crystal	space group	method	remark	result
Ca2ScAlO5	Ima2	r²SCAN	-	unit cell volume 455.4 Å³; number of formula units Z 4
tetragonal Pt3Zn	P4/mmm	LDA	-	unit cell volume 56.54 Å³; number of atoms in the cell 4
monoclinic In2Al3Ga3P6Sb2	Cm	PET-OMAD-S (machine-learned potential)	-	unit cell volume 752.2 Å³; number of formula units Z 2
monoclinic In6PAs5	Pm	MACE-MPA-0 (machine-learned potential)	-	unit cell volume (12 atoms) 349.8 Å³
marcasite FeTe2	Pnnm	MS2	-	unit cell volume (Z = 2) 124.0 Å³
rhombohedral LiBaB9O15	R-3c	r2SCANh	-	unit cell volume (hexagonal axes, 156 atoms) 1783 Å³
tetragonal VHO	P4/mmm	r²SCAN	-	unit cell volume 28.17 Å³; number of atoms in the cell 3
monoclinic Au3InBi	P2/m	SevenNet-l3i5 (machine-learned potential)	-	unit cell volume 237.7 Å³; number of atoms in the cell 10
orthorhombic BaNi5Sb2	Immm	r²SCAN	-	unit cell volume 278.1 Å³; number of formula units Z 2
tetragonal Zr6PdIn	I4/mmm	r²SCAN	-	unit cell volume (16 atoms) 349.0 Å³
orthorhombic ordered Si0.5Ge0.5O2	Pnc2	optB86b-vdW	-	unit cell volume 102.7 Å³; number of atoms in the cell 12
orthorhombic HfZr2GeO8	Pmm2	GGA-PBE	-	unit cell volume 135.5 Å³; number of atoms in the cell 12
Ba7PbCl16	Fm-3m	r2SCAN+rVV10	-	unit cell volume (96 atoms) 3046 Å³
monoclinic TiSe2O6	P21/c	GGA-PBEsol	-	unit cell volume 253.1 Å³; number of atoms in the cell 18
orthorhombic PbCu2GeO4	I222	HSE	-	unit cell volume (Z = 2) 211.7 Å³
tetragonal BaLa2Mn4As4O2	I4/mmm	r²SCAN	-	unit cell volume (Z = 2) 540.5 Å³; volume per atom 20.79 Å³
triclinic GaZr2MoN5	P1	r²SCAN	-	unit cell volume (72 atoms) 904.3 Å³; volume per atom 12.56 Å³
rhombohedral Ba2AuN	R-3m	PBEsol+D3(BJ)	-	unit cell volume (hexagonal axes, 12 atoms) 310.9 Å³
CoMnO4	I41md	r²SCAN	-	unit cell volume (24 atoms) 212.2 Å³
CsAlTe2	C2/c	r²SCAN	-	unit cell volume 2578 Å³; number of atoms in the cell 64
trigonal Nb2S3Se	P3m1	GFN1-xTB (tight binding)	-	unit cell volume 99.02 Å³; number of formula units Z 1
cubic CaSiO3 perovskite	Pm-3m	r²SCAN	-	unit cell volume (5 atoms) 45.70 Å³
CdPbSSe	I-4m2	r²SCAN	-	unit cell volume 400.8 Å³; number of atoms in the cell 16
trigonal Zr3Br2Cl4	P3m1	r2SCAN+D3(BJ)	-	unit cell volume 207.3 Å³; number of formula units Z 1; volume per atom 23.04 Å³
tetragonal AgBiCu2Te4	I-42m	r²SCAN	-	unit cell volume 485.4 Å³; number of formula units Z 2
orthorhombic germanium disulfide	Ibam	HISS	doubtful: it relaxed to a cell whose proportions differ from the given one's by over 8%	unit cell volume 382.3 Å³; number of formula units Z 4; volume per atom 31.86 Å³
hexagonal tungsten trisulfide	P6/mmm	GFN1-xTB (tight binding)	-	unit cell volume 331.6 Å³; number of atoms in the cell 12
trigonal Ge2SiC	P3m1	PET-OMAD-S (machine-learned potential)	-	unit cell volume (4 atoms) 65.15 Å³
tetragonal ordered Ge0.75Si0.25	P-4m2	GGA-PBEsol	-	unit cell volume (4 atoms) 87.97 Å³
fcc silver	-	GGA-PBEsol	-	unit cell volume 66.69 Å³; number of atoms in the cell 4
monoclinic WTi2VC4	C2/m	PET-OMAD-S (machine-learned potential)	-	unit cell volume 154.6 Å³; number of atoms in the cell 16; volume per atom 9.662 Å³
orthorhombic Zr3C2N	Immm	GGA-PBEsol	-	unit cell volume 149.3 Å³; number of formula units Z 2